Calculated properties

When tetragonal Nb2TaSb3 in I4_1md, #109 is calculated with mBEEF, the unit cell volume is 490.4 Å³ and the number of formula units Z is 4.

We ran PBEsol on tetragonal CdZnBa2 in P4/mmm, #123 and found that its cell volume V is 135.7 Å³ and its number of atoms in the cell is 4.

When monoclinic Ga2Au8Cr in C2/m, #12 is calculated with r2SCAN, the unit-cell volume (22 atoms) is 381.7 Å³.

When monoclinic Au2AgRbSe2 in C2/m, #12 is calculated with r2SCAN+rVV10, the unit-cell volume is 337.4 Å³ and the number of formula units Z is 2.

We ran PBE on trigonal SiNb2N3 in P-3m1, #164 and found that its unit-cell volume is 117.8 Å³, its number of formula units Z is 2 and its volume per atom is 9.816 Å³.

When monoclinic Co2Na2F7 in C2/m, #12 is calculated with r2SCAN+U, the volume of the conventional unit cell is 548.7 Å³ and the number of formula units Z is 4.

When triclinic AgLiAs2S4 in P1, #1 is calculated with r2SCAN, the unit cell volume is 165.6 Å³, the number of formula units Z is 1 and the volume per atom is 20.70 Å³.

We ran PET-OMat-S (machine-learned potential) on tetragonal Zn2IrMg in I-4m2, #119 and found that its conventional cell volume (8 atoms) is 119.6 Å³.

When tetragonal lithium calcium germanate (Li2CaGeO4) in I-42m, #121 is calculated with r2SCAN+rVV10, the conventional cell volume (16 atoms) is 171.2 Å³.

When tetragonal Ga2CoV in P4/mmm, #123 is calculated with HSE06, the cell volume V (Z = 1) is 50.40 Å³.

When monoclinic hafnium oxide in P2_1/c, #14 is calculated with MACE-MPA-0 (machine-learned potential), the unit cell volume (12 atoms) is 141.1 Å³.

We ran r2SCAN+U on NdCuO3 in Pnma and found that its cell volume (20 atoms) is 245.6 Å³ and its volume per atom is 12.28 Å³.

When orthorhombic AlGa5Mo12Ta6B24 in Pmm2, #25 is calculated with r2SCAN, the volume of the conventional unit cell is 495.4 Å³ and the number of formula units Z is 1.

When monoclinic ZrSc2CaO6 in P2_1/c, #14 is calculated with MACE-MPA-0 (machine-learned potential), the unit cell volume (Z = 2) is 262.7 Å³.

When tetragonal Au4Si in I4/m, #87 is calculated with PBEsol, the unit cell volume (10 atoms) is 166.8 Å³.

We ran r2SCAN on rhombohedral AlCo4Mn2Si in R-3m, #166 and found that its unit cell volume (hexagonal axes) is 266.2 Å³ and its number of formula units Z is 3.

When Na2MoO4 in Fd-3m is calculated with optB86b-vdW, the cell volume V (56 atoms) is 755.4 Å³ and the volume per atom is 13.49 Å³.

We ran MACE-MPA-0 (machine-learned potential) on orthorhombic ZnAu2MgBa in F222, #22 and found that its cell volume V (Z = 4) is 491.6 Å³.

We ran WC on orthorhombic cadmium silicon arsenide (CdSiAs2) in Ama2, #40 and found that its cell volume V is 772.6 Å³ and its number of formula units Z is 8.

We ran revTPSS on rhombohedral lead scandium antimonate (Pb2ScSbO6) in R3, #146 and found that its volume of the unit cell (hexagonal axes, Z = 3) is 504.6 Å³.

When trigonal Be3Zn2O3Te2 in P321, #150 is calculated with r2SCAN, the conventional cell volume (10 atoms) is 194.8 Å³.

When HoRh2 in Fd-3m is calculated with PBE0, the unit cell volume (Z = 8) is 412.3 Å³.

We ran r2SCAN on monoclinic Al2In4P5Sb in Cm, #8 and found that its volume of the conventional unit cell is 605.4 Å³ and its number of formula units Z is 2.

When orthorhombic AgTeS2 in Pmn2_1, #31 is calculated with r2SCAN, the unit cell volume is 199.4 Å³ and the number of formula units Z is 2.